Computed values

Within HSE06 + spin-orbit coupling, holes in Ca2Sb2S5 (P21/c) is found to have an absolute Seebeck coefficient S(T = 600 K) at doping level N = 1e+18 cm⁻³ of 563 uV/K, an absolute Seebeck coefficient S(T = 600 K) at doping level N = 1e+19 cm⁻³ of 365 uV/K, an absolute Seebeck coefficient S(T = 600 K) at doping level N = 1e+20 cm⁻³ of 175 uV/K and an absolute Seebeck coefficient S(T = 600 K) at doping level N = 1e+21 cm⁻³ of 61 uV/K.

Electrons in AgZn2InTe4 (I-42m) was studied in r2SCAN + spin-orbit coupling, where its absolute Seebeck coefficient S(T = 600 K) at doping level N = 1e+18 cm⁻³ equals -288 uV/K, its absolute Seebeck coefficient S(T = 600 K) at doping level N = 1e+19 cm⁻³ equals -123 uV/K and its absolute Seebeck coefficient S(T = 600 K) at doping level N = 1e+20 cm⁻³ equals -63 uV/K.

Within r2SCAN + spin-orbit coupling, electrons in As2S3 (#12) (remark: The undoped crystal's own electrons and holes change the coefficient by 10 μV/K or more up to 10¹⁸ per cm³ at 900 K, and the second set's often at heavier doping and lower temperature too. Those values hang on the gap, and on giving electrons and holes the same relaxation time. r2SCAN usually makes a gap too narrow) is found to have an absolute Seebeck coefficient S(T = 600 K) at doping level N = 1e+18 cm⁻³ of -637 uV/K, an absolute Seebeck coefficient S(T = 600 K) at doping level N = 1e+19 cm⁻³ of -439 uV/K, an absolute Seebeck coefficient S(T = 600 K) at doping level N = 1e+20 cm⁻³ of -243 uV/K and an absolute Seebeck coefficient S(T = 600 K) at doping level N = 1e+21 cm⁻³ of -57 uV/K.

Electrons in Na3Bi (Fm-3m) was studied in r2SCAN + spin-orbit coupling (remark: The undoped crystal's own electrons and holes change the coefficient by 10 μV/K or more up to 10¹⁸ per cm³ at 300 K, up to 10¹⁸ at 600 K and up to 10¹⁹ at 900 K, and the second set's often at heavier doping and lower temperature too. Those values hang on the gap, and on giving electrons and holes the same relaxation time. r2SCAN can close a real gap. HSE06 gives these bands no gap), where its absolute Seebeck coefficient S(T = 600 K) at doping level N = 1e+18 cm⁻³ equals -73 uV/K and its absolute Seebeck coefficient S(T = 600 K) at doping level N = 1e+19 cm⁻³ equals -89 uV/K.

Holes in Sr2Ta2O7 (Fd-3m) was studied in r2SCAN + spin-orbit coupling, where its absolute Seebeck coefficient S(T = 600 K) at doping level N = 1e+18 cm⁻³ equals 758 uV/K, its absolute Seebeck coefficient S(T = 600 K) at doping level N = 1e+19 cm⁻³ equals 560 uV/K, its absolute Seebeck coefficient S(T = 600 K) at doping level N = 1e+20 cm⁻³ equals 363 uV/K and its absolute Seebeck coefficient S(T = 600 K) at doping level N = 1e+21 cm⁻³ equals 174 uV/K.

Within HSE06 + spin-orbit coupling, electrons in Bi2WO6 (Aea2) is found to have an absolute Seebeck coefficient S(T = 600 K) at doping level N = 1e+18 cm⁻³ of -626 uV/K, an absolute Seebeck coefficient S(T = 600 K) at doping level N = 1e+19 cm⁻³ of -428 uV/K, an absolute Seebeck coefficient S(T = 600 K) at doping level N = 1e+20 cm⁻³ of -234 uV/K and an absolute Seebeck coefficient S(T = 600 K) at doping level N = 1e+21 cm⁻³ of -66 uV/K.

Within r2SCAN + spin-orbit coupling, electrons in Sc(H2PO4)3 (R3c) (remark: The electrons are so heavy that they may hop rather than move in bands, which the calculation assumes) is found to have an absolute Seebeck coefficient S(T = 600 K) at doping level N = 1e+18 cm⁻³ of -814 uV/K, an absolute Seebeck coefficient S(T = 600 K) at doping level N = 1e+19 cm⁻³ of -616 uV/K, an absolute Seebeck coefficient S(T = 600 K) at doping level N = 1e+20 cm⁻³ of -418 uV/K and an absolute Seebeck coefficient S(T = 600 K) at doping level N = 1e+21 cm⁻³ of -218 uV/K.

Holes in Bi3AsSe3 (P21/m) was studied in HSE06 + spin-orbit coupling, where its absolute Seebeck coefficient S(T = 600 K) at doping level N = 1e+18 cm⁻³ equals -17 uV/K, its absolute Seebeck coefficient S(T = 600 K) at doping level N = 1e+19 cm⁻³ equals 84 uV/K, its absolute Seebeck coefficient S(T = 600 K) at doping level N = 1e+20 cm⁻³ equals 144 uV/K and its absolute Seebeck coefficient S(T = 600 K) at doping level N = 1e+21 cm⁻³ equals 74 uV/K.

Within HSE06 + spin-orbit coupling, holes in CuZn2AlSe4 (#121) is found to have an absolute Seebeck coefficient S(T = 600 K) at doping level N = 1e+18 cm⁻³ of 632 uV/K, an absolute Seebeck coefficient S(T = 600 K) at doping level N = 1e+19 cm⁻³ of 435 uV/K, an absolute Seebeck coefficient S(T = 600 K) at doping level N = 1e+20 cm⁻³ of 253 uV/K and an absolute Seebeck coefficient S(T = 600 K) at doping level N = 1e+21 cm⁻³ of 117 uV/K.

Within HSE06 + spin-orbit coupling, holes in perovskite SrHfS3 (Pnma) is found to have an absolute Seebeck coefficient S(T = 600 K) at doping level N = 1e+18 cm⁻³ of 577 uV/K, an absolute Seebeck coefficient S(T = 600 K) at doping level N = 1e+19 cm⁻³ of 381 uV/K, an absolute Seebeck coefficient S(T = 600 K) at doping level N = 1e+20 cm⁻³ of 202 uV/K and an absolute Seebeck coefficient S(T = 600 K) at doping level N = 1e+21 cm⁻³ of 92 uV/K.

Within r2SCAN + spin-orbit coupling, electrons in C14 HfAl2 (remark: The undoped crystal's own electrons and holes change the coefficient by 10 μV/K or more up to 10²¹ per cm³ at 300 K, up to 10²¹ at 600 K and up to 10²¹ at 900 K, and the second set's often at heavier doping and lower temperature too. Those values hang on the overlap, and on giving electrons and holes the same relaxation time. HSE06 gives these bands no gap) is found to have an absolute Seebeck coefficient S(T = 600 K) at doping level N = 1e+18 cm⁻³ of -5 uV/K, an absolute Seebeck coefficient S(T = 600 K) at doping level N = 1e+20 cm⁻³ of -9 uV/K and an absolute Seebeck coefficient S(T = 600 K) at doping level N = 1e+21 cm⁻³ of -36 uV/K.

Holes in ZnTiF6 (#148) was studied in r2SCAN + spin-orbit coupling, where its absolute Seebeck coefficient S(T = 600 K) at doping level N = 1e+18 cm⁻³ equals 860 uV/K, its absolute Seebeck coefficient S(T = 600 K) at doping level N = 1e+19 cm⁻³ equals 661 uV/K, its absolute Seebeck coefficient S(T = 600 K) at doping level N = 1e+20 cm⁻³ equals 463 uV/K and its absolute Seebeck coefficient S(T = 600 K) at doping level N = 1e+21 cm⁻³ equals 267 uV/K.

Holes in ZrC5H5Br3 (#2) was studied in r2SCAN + spin-orbit coupling, where its absolute Seebeck coefficient S(T = 600 K) at doping level N = 1e+18 cm⁻³ equals 697 uV/K, its absolute Seebeck coefficient S(T = 600 K) at doping level N = 1e+19 cm⁻³ equals 499 uV/K, its absolute Seebeck coefficient S(T = 600 K) at doping level N = 1e+20 cm⁻³ equals 302 uV/K and its absolute Seebeck coefficient S(T = 600 K) at doping level N = 1e+21 cm⁻³ equals 110 uV/K.

Within HSE06 + spin-orbit coupling, electrons in matlockite-type PbIF is found to have an absolute Seebeck coefficient S(T = 600 K) at doping level N = 1e+18 cm⁻³ of -476 uV/K, an absolute Seebeck coefficient S(T = 600 K) at doping level N = 1e+19 cm⁻³ of -282 uV/K, an absolute Seebeck coefficient S(T = 600 K) at doping level N = 1e+20 cm⁻³ of -117 uV/K and an absolute Seebeck coefficient S(T = 600 K) at doping level N = 1e+21 cm⁻³ of -75 uV/K.

Within r2SCAN + spin-orbit coupling, holes in K2UO4 (#139) is found to have an absolute Seebeck coefficient S(T = 600 K) at doping level N = 1e+18 cm⁻³ of 727 uV/K, an absolute Seebeck coefficient S(T = 600 K) at doping level N = 1e+19 cm⁻³ of 529 uV/K, an absolute Seebeck coefficient S(T = 600 K) at doping level N = 1e+20 cm⁻³ of 332 uV/K and an absolute Seebeck coefficient S(T = 600 K) at doping level N = 1e+21 cm⁻³ of 150 uV/K.

Within HSE06 + spin-orbit coupling, electrons in Sr6CdSn(BO3)6 (R-3) is found to have an absolute Seebeck coefficient S(T = 600 K) at doping level N = 1e+18 cm⁻³ of -510 uV/K, an absolute Seebeck coefficient S(T = 600 K) at doping level N = 1e+19 cm⁻³ of -314 uV/K and an absolute Seebeck coefficient S(T = 600 K) at doping level N = 1e+20 cm⁻³ of -136 uV/K.